Simulation summary

KBC4N4 in I41/a | r2SCAN | energy above the convex hull: 403 meV/atom | cohesive energy: 5.69 eV atom⁻¹ | ρ: 1.48 g/cm³ [experiment: density 1.479 g/cm³ (tetragonal, calculated from X-ray cell)]
Mn2SnF6 in P-31m | r2SCAN+U | nearest-neighbour bond length d(Mn–F): 2.12 angstrom | nearest-neighbour bond length d(Sn–F): 2.42 angstrom
Ca5Au6In in Immm, No. 71 | r2SCAN | real part of the dielectric function at 633 nm: -11 | imaginary part of the dielectric constant at a wavelength of 633 nm: 9.7
Ca5MgTe6 in C2/m, No. 12, iodine-for-tellurium substitution (ITe), Wyckoff position 4i (0.26, 0, 0.74) | r2SCAN+rVV10 with HSE06 band edges | (+/0) donor level above the valence band: 2.35 eV | (+/0) donor level below the conduction band: 0.03 eV
C11b NbSi2 | r2SCAN | ρ: 5.64 g/cm³ | density of states at the Fermi energy: 0.284 per eV per atom [experiment: NbSi2 (C40, P6222): density 5.66 g/cm³]
YAu4ZnAl2 in R-3m, No. 166 | r2SCAN | ΔE_f: -0.55 eV atom⁻¹
AgFeO2 in C2/c | r2SCAN+U shifted to the HSE06 gap | calculated E_onset − E_g: 0.32 eV | energy at which direct absorption first reaches 10 per micrometre: 2.93 eV | direct absorption coefficient at 589 nm: 0.00 per μm | theoretical maximum power conversion efficiency of a 0.5 μm thick solar cell from direct absorption: 11.1 %
In3Te4 in R-3m, No. 166, +1.6% [1-100] uniaxial strain | r2SCAN+D3(BJ) | mean atomic volume: 31.2 Å³/atom